Simulation summary

With r²SCAN+rVV10, we obtain for orthorhombic C6H6N4NiS2 (P2_12_12_1) a formation energy of 0.0 eV/atom.

Calculations on monoclinic O10P3RbZn2 (C2/c) with r²SCAN yield a formation energy of -2.3 eV/atom.

Calculations on trigonal CTaTi (P3m1) with r²SCAN yield a formation energy of -0.7 eV/atom.

With r²SCAN, we obtain for orthorhombic AsNSrZn2 (Cmcm) a formation energy of -0.6 eV/atom.

With PET-OMAD-S (machine-learned potential), we obtain for orthorhombic CsScTe2 (Ama2) a formation energy of -1.1 eV/atom.

With r²SCAN, we obtain for hexagonal AuInSc (P-62c) a formation energy of -0.7 eV/atom.

With GGA-PBEsol, we obtain for Cd2PbSe2S2 (Fmm2) a formation energy of -0.3 eV/atom.

Calculations on monoclinic C3Ti5Zr (C2/m) with r²SCAN yield a formation energy of -0.7 eV/atom.

Calculations on orthorhombic CrNi2 (Pnma) with vdW-DF (remark: doubtful: it includes the strain energy of another functional's geometry) yield a formation energy of 0.1 eV/atom.

Calculations on CsCuGaF6 (Imma) with r²SCAN yield a formation energy of -2.6 eV/atom.

Calculations on orthorhombic In2Te (Cmcm) with HSE yield a formation energy of -0.2 eV/atom. Experiment gives In2Te (orthorhombic, Pnnm) a formation enthalpy of -79.9 kJ/mol (298 K).

Calculations on monoclinic Ag5InSn (C2/c) with r²SCAN yield a formation energy of 0.0 eV/atom.

With r²SCAN, we obtain for trigonal Hf4Sc18Zn41 (P3) a formation energy of -0.4 eV/atom.

With r²SCAN, we obtain for V3Mn2Al3 (Immm) a formation energy of -0.3 eV/atom.

With r²SCAN, we obtain for tetragonal AlPdY2 (P4/mmm) a formation energy of -0.6 eV/atom.

Calculations on hexagonal B4HfY (P6/mmm) with GGA-PBEsol yield a formation energy of -0.9 eV/atom.